First-principles data

## ordered Mg₀.₅Hg₀.₅PbAs₁.₅P₀.₅ (space group P1)
r2SCAN meta-GGA results
lowest optical phonon at the zone centre (negative if imaginary): 33.78 cm⁻¹

## ZnPd₃O₆ (space group Cmmm)
r2SCAN meta-GGA results
mean electron mass: 0.66 m_e

## ordered MgAgAs₀.₅P₀.₅ (space group P4/nmm), 2 + 2 superlattice
r²SCAN+D3(BJ) results
volume: 17.9 Å³/atom

## Zr₃Cu₃C (111) surface (space group Fd3̄m)
r2SCAN meta-GGA results
surface energy: 1.85 J/m2

## AgScV2O7 (space group C2)
r²SCAN + SOC results
valence spin splitting: 0.00 meV
conduction spin splitting: 11 meV

## CaGa2P2 (space group P63/mmc), at 600 K
r2SCAN meta-GGA results
lattice thermal conductivity: 4.6 W/(m K)
isotopically pure lattice thermal conductivity: 4.7 W/(m K)
lattice thermal conductivity in 100 nm grains: 3.4 W/(m K)
lattice thermal diffusivity: 2.4 mm²/s
isochoric heat capacity: 1.93 MJ/(m³ K)
heat capacity weighted anharmonic linewidth percent of frequency: 2.0

## RbZnBe₃F₉ (space group P6̄c2), substitutional Tb on the Zn site
r²SCAN with HSE06 band edges results
zero phonon line (hole capture at charge 0): 6.58 eV
relaxation energy (hole capture at charge 0): 3.16 eV
mean phonon energy (hole capture at charge 0): 43 meV
lower bound on the Huang Rhys factor (hole capture at charge 0): 74.2
classical barrier to nonradiative capture (hole capture at charge 0): 0.92 eV
emission peak if radiative (hole capture at charge 0): 3.42 eV

## CsIrNbO₆ (space group Imma)
r2SCAN meta-GGA results
distance to the next valence band of its spin: 0.01 eV